DFT results

When CdBe2Se3 (Fdd2) is calculated with r2SCAN, the largest longitudinal e is 0.06 C/m², the largest longitudinal d is 0.7 pC/N, the largest shear d is 1.4 pC/N, the size of hydrostatic d is 0.0 pC/N, the largest longitudinal g is 8.3 mV m/N and the largest thickness coupling k2 is 0.0 %.
When Ag2CdSiTe2Se2 (Fmm2) is calculated with r2SCAN+rVV10 and r2SCAN, the largest longitudinal e is 0.20 C/m², the largest longitudinal d is 5.0 pC/N, the largest shear d is 9.3 pC/N, the size of hydrostatic d is 0.6 pC/N, the largest longitudinal g is 49.2 mV m/N and the largest thickness coupling k2 is 0.5 %.
When BaCoO2 (P3121) is calculated with r2SCAN+U and HSE06, the largest longitudinal e is 0.55 C/m², the largest longitudinal d is 9.8 pC/N, the largest shear d is 19.8 pC/N, the size of hydrostatic d is 0.0 pC/N, the largest longitudinal g is 82.0 mV m/N and the largest thickness coupling k2 is 2.1 %.
We ran r2SCAN+rVV10 and r2SCAN on BaGa2GeSe6 (P1) and found that its largest longitudinal e is 0.76 C/m², its largest longitudinal d is 17.6 pC/N, its largest shear d is 38.2 pC/N, its size of hydrostatic d is 6.1 pC/N, its largest longitudinal g is 139 mV m/N and its largest thickness coupling k2 is 6.4 %.
When LiSr3Be3(BO3)3F4 (R3m) is calculated with r2SCAN, the largest longitudinal e is 0.64 C/m², the largest longitudinal d is 7.6 pC/N, the largest shear d is 15.2 pC/N, the size of hydrostatic d is 2.2 pC/N, the largest longitudinal g is 97.4 mV m/N and the largest thickness coupling k2 is 3.8 %.
When MnV4Se8 (F-43m) is calculated with r2SCAN and HSE06, the largest longitudinal e is 0.06 C/m², the largest longitudinal d is 0.8 pC/N, the largest shear d is 1.5 pC/N, the size of hydrostatic d is 0.0 pC/N, the largest longitudinal g is 5.9 mV m/N and the largest thickness coupling k2 is 0.0 %.
We ran r2SCAN on Ca4Bi6O13 (Amm2) and found that its largest longitudinal e is 0.82 C/m², its largest longitudinal d is 11.2 pC/N, its largest shear d is 20.7 pC/N, its size of hydrostatic d is 7.5 pC/N, its largest longitudinal g is 74.2 mV m/N and its largest thickness coupling k2 is 4.4 %.
We ran r2SCAN on ZrIrBi (F-43m) and found that its largest longitudinal e is 0.55 C/m², its largest longitudinal d is 4.4 pC/N, its largest shear d is 7.7 pC/N, its size of hydrostatic d is 0.0 pC/N, its largest longitudinal g is 20.0 mV m/N and its largest thickness coupling k2 is 0.6 %.
We ran r2SCAN on CeHf7O16 (P1) and found that its largest longitudinal e is 1.77 C/m², its largest longitudinal d is 4.8 pC/N, its largest shear d is 7.6 pC/N, its size of hydrostatic d is 7.8 pC/N, its largest longitudinal g is 21.4 mV m/N and its largest thickness coupling k2 is 4.1 %.
We ran r2SCAN on Li2CaSiO4 (I-42m) and found that its largest longitudinal e is 0.89 C/m², its largest longitudinal d is 7.2 pC/N, its largest shear d is 25.2 pC/N, its size of hydrostatic d is 0.0 pC/N, its largest longitudinal g is 79.4 mV m/N and its largest thickness coupling k2 is 4.9 %.
We ran r2SCAN+rVV10 and r2SCAN on MgCd3Te4 (Amm2) and found that its largest longitudinal e is 0.13 C/m², its largest longitudinal d is 3.4 pC/N, its largest shear d is 5.9 pC/N, its size of hydrostatic d is 0.1 pC/N, its largest longitudinal g is 40.1 mV m/N and its largest thickness coupling k2 is 0.3 %.
We ran PBEsol+U on SrCaV2O6 (Pmc21) and found that its largest longitudinal e is 1.25 C/m², its largest longitudinal d is 4.7 pC/N, its largest shear d is 5.3 pC/N, its size of hydrostatic d is 3.4 pC/N, its largest longitudinal g is 7.6 mV m/N and its largest thickness coupling k2 is 0.8 %.
We ran r2SCAN+rVV10 and r2SCAN on Cd2TeS (R3m) and found that its largest longitudinal e is 0.30 C/m², its largest longitudinal d is 5.3 pC/N, its largest shear d is 8.0 pC/N, its size of hydrostatic d is 1.4 pC/N, its largest longitudinal g is 58.2 mV m/N and its largest thickness coupling k2 is 1.2 %.
When MnTaMoO6 (P4_2nm) is calculated with r2SCAN+U and HSE06, the largest longitudinal e is 0.59 C/m², the largest longitudinal d is 4.2 pC/N, the largest shear d is 11.0 pC/N, the size of hydrostatic d is 1.5 pC/N, the largest longitudinal g is 12.6 mV m/N and the largest thickness coupling k2 is 0.3 %.
When WOF4 (I4) is calculated with r2SCAN+rVV10 and r2SCAN, the largest longitudinal e is 2.19 C/m², the largest longitudinal d is 18.4 pC/N, the largest shear d is 20.8 pC/N, the size of hydrostatic d is 3.4 pC/N, the largest longitudinal g is 202 mV m/N and the largest thickness coupling k2 is 42.8 %.
When VMo3Se8 (P-6m2) is calculated with PBEsol+U, the largest longitudinal e is 0.17 C/m², the largest longitudinal d is 1.4 pC/N, the largest shear d is 2.9 pC/N, the size of hydrostatic d is 0.0 pC/N, the largest longitudinal g is 7.4 mV m/N and the largest thickness coupling k2 is 0.1 %.
We ran r2SCAN+rVV10 and r2SCAN on Ag2CdSiSe3S (Cm) and found that its largest longitudinal e is 0.31 C/m², its largest longitudinal d is 9.4 pC/N, its largest shear d is 17.9 pC/N, its size of hydrostatic d is 0.7 pC/N, its largest longitudinal g is 101 mV m/N and its largest thickness coupling k2 is 1.4 %.
When KZnSb (P-6m2) is calculated with r2SCAN+rVV10 and r2SCAN, the largest longitudinal e is 0.17 C/m², the largest longitudinal d is 2.6 pC/N, the largest shear d is 5.3 pC/N, the size of hydrostatic d is 0.0 pC/N, the largest longitudinal g is 19.5 mV m/N and the largest thickness coupling k2 is 0.2 %.
We ran r2SCAN on chalcopyrite CdSiAs2 and found that its largest longitudinal e is 0.07 C/m², its largest longitudinal d is 0.6 pC/N, its largest shear d is 2.9 pC/N, its size of hydrostatic d is 0.0 pC/N, its largest longitudinal g is 5.2 mV m/N and its largest thickness coupling k2 is 0.0 %.
We ran r2SCAN on Al2GeSe (I-42d) and found that its largest longitudinal e is 0.26 C/m², its largest longitudinal d is 2.8 pC/N, its largest shear d is 5.4 pC/N, its size of hydrostatic d is 0.0 pC/N, its largest longitudinal g is 26.1 mV m/N and its largest thickness coupling k2 is 0.5 %.
When Nb4Co5As5 (I-4) is calculated with r2SCAN, the largest longitudinal e is 0.27 C/m², the largest longitudinal d is 1.5 pC/N, the largest shear d is 2.6 pC/N, the size of hydrostatic d is 0.0 pC/N, the largest longitudinal g is 6.0 mV m/N and the largest thickness coupling k2 is 0.1 %.
We ran r2SCAN+U and HSE06 on ZnNiFe4O8 (R3m) and found that its largest longitudinal e is 0.22 C/m², its largest longitudinal d is 1.1 pC/N, its largest shear d is 1.8 pC/N, its size of hydrostatic d is 0.3 pC/N, its largest longitudinal g is 10.8 mV m/N and its largest thickness coupling k2 is 0.2 %.
We ran r2SCAN+rVV10 and r2SCAN on CuGaTeSe (Cc) and found that its largest longitudinal e is 0.11 C/m², its largest longitudinal d is 1.2 pC/N, its largest shear d is 1.9 pC/N, its size of hydrostatic d is 0.3 pC/N, its largest longitudinal g is 10.7 mV m/N and its largest thickness coupling k2 is 0.1 %.
When CaV4O10 (Pmm2) is calculated with r2SCAN+U and HSE06, the largest longitudinal e is 0.12 C/m², the largest longitudinal d is 3.0 pC/N, the largest shear d is 7.7 pC/N, the size of hydrostatic d is 2.5 pC/N, the largest longitudinal g is 53.7 mV m/N and the largest thickness coupling k2 is 0.6 %.